First-principles data

strontium nickel rhodium oxide (Sr₃NiRhO₆) in R3̄c by r2SCAN+U => G 58.2 GPa, elastic modulus (E) 150 GPa, Poisson's ratio (μ) 0.29, D_calc 5.88 g/cc, bulk modulus (K) 120 GPa, universal anisotropy index A^U 0.29